Calculated properties

monoclinic Ba2GaSe4 (P2_1/m, monoclinic); r2SCAN+rVV10; energy above hull (E_hull) 35 meV atom⁻¹; cohesive energy per atom 4.27 eV atom⁻¹; electronic density of states at the Fermi level N(E_F) 0.07 per eV per atom; unrenormalised electronic heat capacity coefficient 1.19 mJ/(mol K²); ρ_calc 5.27 g/cm³
monoclinic Tl2CrU2S6 (C2/m, monoclinic); r2SCAN+rVV10; energy above hull (E_hull) 99 meV atom⁻¹; cohesive energy per atom 4.76 eV atom⁻¹; electronic density of states at the Fermi level N(E_F) 0.26 per eV per atom; unrenormalised electronic heat capacity coefficient 6.6 mJ/(mol K²); ρ_calc 6.47 g/cm³; SOC-corrected formation energy -1.185 eV atom⁻¹
YRh3Ge2 (Imma); r2SCAN; energy above hull (E_hull) 0.0 meV atom⁻¹; cohesive energy per atom 5.58 eV atom⁻¹; electronic density of states at the Fermi level N(E_F) 0.15 per eV per atom; unrenormalised electronic heat capacity coefficient 2.10 mJ/(mol K²); ρ_calc 9.00 g/cm³
MnPd3Au12 (P4/mmm); r2SCAN; energy above hull (E_hull) 21 meV atom⁻¹; cohesive energy per atom 3.66 eV atom⁻¹; electronic density of states at the Fermi level N(E_F) 0.35 per eV per atom; unrenormalised electronic heat capacity coefficient 13.3 mJ/(mol K²); ρ_calc 16.84 g/cm³; SOC-corrected formation energy -0.128 eV atom⁻¹
trigonal Ni2Rh7 (P-31m, trigonal); r2SCAN; energy above hull (E_hull) 37 meV atom⁻¹; cohesive energy per atom 5.23 eV atom⁻¹; electronic density of states at the Fermi level N(E_F) 1.21 per eV per atom; unrenormalised electronic heat capacity coefficient 25.56 mJ/(mol K²); ρ_calc 11.71 g/cm³
orthorhombic Fe2NiAl (Immm, orthorhombic); r2SCAN; energy above hull (E_hull) 75 meV atom⁻¹; cohesive energy per atom 4.66 eV atom⁻¹; electronic density of states at the Fermi level N(E_F) 0.52 per eV per atom; unrenormalised electronic heat capacity coefficient 4.92 mJ/(mol K²); ρ_calc 6.92 g/cm³
RhAu2Zn6 (C2/m); r2SCAN; energy above hull (E_hull) 6 meV atom⁻¹; cohesive energy per atom 2.63 eV atom⁻¹; electronic density of states at the Fermi level N(E_F) 0.23 per eV per atom; unrenormalised electronic heat capacity coefficient 4.95 mJ/(mol K²); ρ_calc 11.31 g/cm³; SOC-corrected formation energy -0.290 eV atom⁻¹
orthorhombic NiIrCuGa (Pmmm, orthorhombic); r2SCAN; energy above hull (E_hull) 48 meV atom⁻¹; cohesive energy per atom 4.83 eV atom⁻¹; electronic density of states at the Fermi level N(E_F) 0.68 per eV per atom; unrenormalised electronic heat capacity coefficient 6.40 mJ/(mol K²); ρ_calc 12.78 g/cm³; SOC-corrected formation energy -0.200 eV atom⁻¹
CaAu2GaGe (P4/nmm); r2SCAN; energy above hull (E_hull) 20 meV atom⁻¹; cohesive energy per atom 3.67 eV atom⁻¹; electronic density of states at the Fermi level N(E_F) 0.41 per eV per atom; unrenormalised electronic heat capacity coefficient 4.80 mJ/(mol K²); ρ_calc 9.45 g/cm³; SOC-corrected formation energy -0.566 eV atom⁻¹
InGeTe2 (R-3m); r2SCAN+rVV10; energy above hull (E_hull) 91 meV atom⁻¹; cohesive energy per atom 3.12 eV atom⁻¹; electronic density of states at the Fermi level N(E_F) 0.38 per eV per atom; unrenormalised electronic heat capacity coefficient 3.60 mJ/(mol K²); ρ_calc 6.60 g/cm³; SOC-corrected formation energy -0.188 eV atom⁻¹
orthorhombic dichromium carbide (Cr2C) (Pnma, orthorhombic); r2SCAN; energy above hull (E_hull) 102 meV atom⁻¹; cohesive energy per atom 4.76 eV atom⁻¹; electronic density of states at the Fermi level N(E_F) 0.53 per eV per atom; unrenormalised electronic heat capacity coefficient 3.78 mJ/(mol K²); ρ_calc 6.92 g/cm³
monoclinic Sc4Mo2Sn3C3 (C2/c, monoclinic); r2SCAN; energy above hull (E_hull) 0.0 meV atom⁻¹; cohesive energy per atom 5.61 eV atom⁻¹; electronic density of states at the Fermi level N(E_F) 0.23 per eV per atom; unrenormalised electronic heat capacity coefficient 6.6 mJ/(mol K²); ρ_calc 6.42 g/cm³; SOC-corrected formation energy -0.614 eV atom⁻¹
monoclinic La2AlGe6 (C2/m, monoclinic); r2SCAN; energy above hull (E_hull) 5 meV atom⁻¹; cohesive energy per atom 4.39 eV atom⁻¹; electronic density of states at the Fermi level N(E_F) 0.26 per eV per atom; unrenormalised electronic heat capacity coefficient 5.49 mJ/(mol K²); ρ_calc 6.21 g/cm³
orthorhombic La2NiPt (Amm2, orthorhombic); r2SCAN; energy above hull (E_hull) 8 meV atom⁻¹; cohesive energy per atom 5.31 eV atom⁻¹; electronic density of states at the Fermi level N(E_F) 0.76 per eV per atom; unrenormalised electronic heat capacity coefficient 7.12 mJ/(mol K²); ρ_calc 9.13 g/cm³; SOC-corrected formation energy -0.748 eV atom⁻¹
tetragonal MnBe12 (I4/mmm, tetragonal); r2SCAN; energy above hull (E_hull) 9 meV atom⁻¹; cohesive energy per atom 3.81 eV atom⁻¹; electronic density of states at the Fermi level N(E_F) 0.18 per eV per atom; unrenormalised electronic heat capacity coefficient 5.5 mJ/(mol K²); ρ_calc 2.53 g/cm³ [experimental value: density = 2.4 g/cm³ (298 K)]
YScGa (P-62m); r2SCAN; energy above hull (E_hull) 0.0 meV atom⁻¹; cohesive energy per atom 4.23 eV atom⁻¹; electronic density of states at the Fermi level N(E_F) 0.53 per eV per atom; unrenormalised electronic heat capacity coefficient 3.75 mJ/(mol K²); ρ_calc 4.71 g/cm³
tetragonal NdCo9Si2 (I4_1/amd, tetragonal); r2SCAN; energy above hull (E_hull) 99 meV atom⁻¹; electronic density of states at the Fermi level N(E_F) 0.70 per eV per atom; unrenormalised electronic heat capacity coefficient 19.9 mJ/(mol K²); ρ_calc 8.10 g/cm³; total mag. moment w/o 4f contribution 12.82 μB per formula unit
hexagonal LaPt2Sn (P6_3/mmc, hexagonal); r2SCAN; energy above hull (E_hull) 55 meV atom⁻¹; cohesive energy per atom 5.65 eV atom⁻¹; electronic density of states at the Fermi level N(E_F) 0.50 per eV per atom; unrenormalised electronic heat capacity coefficient 4.68 mJ/(mol K²); ρ_calc 12.13 g/cm³; SOC-corrected formation energy -0.973 eV atom⁻¹
Sr2AuN (Cmcm); r2SCAN; energy above hull (E_hull) 3 meV atom⁻¹; cohesive energy per atom 3.70 eV atom⁻¹; electronic density of states at the Fermi level N(E_F) 0.08 per eV per atom; unrenormalised electronic heat capacity coefficient 0.76 mJ/(mol K²); ρ_calc 6.82 g/cm³; SOC-corrected formation energy -0.730 eV atom⁻¹
tetragonal Zr6CoZn (I4/mmm, tetragonal); r2SCAN; energy above hull (E_hull) 43 meV atom⁻¹; cohesive energy per atom 5.16 eV atom⁻¹; electronic density of states at the Fermi level N(E_F) 0.81 per eV per atom; unrenormalised electronic heat capacity coefficient 15.28 mJ/(mol K²); ρ_calc 6.82 g/cm³
LiAgSn2S4 (Fmm2); r2SCAN; energy above hull (E_hull) 75 meV atom⁻¹; cohesive energy per atom 3.41 eV atom⁻¹; electronic density of states at the Fermi level N(E_F) 0.11 per eV per atom; unrenormalised electronic heat capacity coefficient 2.16 mJ/(mol K²); ρ_calc 4.25 g/cm³; SOC-corrected formation energy -0.561 eV atom⁻¹
tetragonal YMg2SnN (P4/mmm, tetragonal); r2SCAN; energy above hull (E_hull) 46 meV atom⁻¹; cohesive energy per atom 4.01 eV atom⁻¹; electronic density of states at the Fermi level N(E_F) 0.04 per eV per atom; unrenormalised electronic heat capacity coefficient 0.50 mJ/(mol K²); ρ_calc 4.85 g/cm³; SOC-corrected formation energy -0.896 eV atom⁻¹
monoclinic Mn2Pd5Au5 (C2/m, monoclinic); r2SCAN; energy above hull (E_hull) 10 meV atom⁻¹; cohesive energy per atom 3.97 eV atom⁻¹; electronic density of states at the Fermi level N(E_F) 0.29 per eV per atom; unrenormalised electronic heat capacity coefficient 8.2 mJ/(mol K²); ρ_calc 14.12 g/cm³; SOC-corrected formation energy -0.305 eV atom⁻¹
tetragonal Ti2Ir2PdCuAl2 (P-4m2, tetragonal); r2SCAN; energy above hull (E_hull) 27 meV atom⁻¹; cohesive energy per atom 5.66 eV atom⁻¹; electronic density of states at the Fermi level N(E_F) 0.64 per eV per atom; unrenormalised electronic heat capacity coefficient 12.00 mJ/(mol K²); ρ_calc 10.25 g/cm³; SOC-corrected formation energy -0.807 eV atom⁻¹
Ba4ZnAl3 (Pmm2); r2SCAN; energy above hull (E_hull) 53 meV atom⁻¹; cohesive energy per atom 2.75 eV atom⁻¹; electronic density of states at the Fermi level N(E_F) 0.77 per eV per atom; unrenormalised electronic heat capacity coefficient 14.56 mJ/(mol K²); ρ_calc 3.91 g/cm³
rhombohedral RhIrPdPt (R3m, rhombohedral); r2SCAN; energy above hull (E_hull) 60 meV atom⁻¹; cohesive energy per atom 5.56 eV atom⁻¹; electronic density of states at the Fermi level N(E_F) 1.29 per eV per atom; unrenormalised electronic heat capacity coefficient 12.16 mJ/(mol K²); ρ_calc 17.04 g/cm³; SOC-corrected formation energy 0.011 eV atom⁻¹
tetragonal CoIr3 (I4/mmm, tetragonal); r2SCAN; energy above hull (E_hull) 3 meV atom⁻¹; cohesive energy per atom 6.52 eV atom⁻¹; electronic density of states at the Fermi level N(E_F) 0.73 per eV per atom; unrenormalised electronic heat capacity coefficient 6.84 mJ/(mol K²); ρ_calc 19.46 g/cm³; SOC-corrected formation energy 0.000 eV atom⁻¹
Ba2MnSbSe5 (Cmc21); r2SCAN+rVV10; energy above hull (E_hull) 52 meV atom⁻¹; cohesive energy per atom 4.04 eV atom⁻¹; electronic density of states at the Fermi level N(E_F) 0.41 per eV per atom; unrenormalised electronic heat capacity coefficient 8.64 mJ/(mol K²); ρ_calc 5.38 g/cm³; SOC-corrected formation energy -1.348 eV atom⁻¹
monoclinic RbTlSb (C2/m, monoclinic); r2SCAN+rVV10; energy above hull (E_hull) 20 meV atom⁻¹; cohesive energy per atom 2.37 eV atom⁻¹; electronic density of states at the Fermi level N(E_F) 0.16 per eV per atom; unrenormalised electronic heat capacity coefficient 1.17 mJ/(mol K²); ρ_calc 6.26 g/cm³; SOC-corrected formation energy -0.376 eV atom⁻¹
tetragonal BaPdZn6 (P4/mmm, tetragonal); r2SCAN; energy above hull (E_hull) 131 meV atom⁻¹; cohesive energy per atom 2.09 eV atom⁻¹; electronic density of states at the Fermi level N(E_F) 0.46 per eV per atom; unrenormalised electronic heat capacity coefficient 8.72 mJ/(mol K²); ρ_calc 6.64 g/cm³
cubic V6CoGa (Pm-3, cubic); r2SCAN; energy above hull (E_hull) 37 meV atom⁻¹; cohesive energy per atom 4.63 eV atom⁻¹; unrenormalised electronic heat capacity coefficient 22.40 mJ/(mol K²); ρ_calc 7.03 g/cm³
monoclinic Y3RuGa3 (C2/m, monoclinic); r2SCAN; energy above hull (E_hull) 13 meV atom⁻¹; cohesive energy per atom 4.57 eV atom⁻¹; electronic density of states at the Fermi level N(E_F) 0.66 per eV per atom; unrenormalised electronic heat capacity coefficient 10.92 mJ/(mol K²); ρ_calc 6.25 g/cm³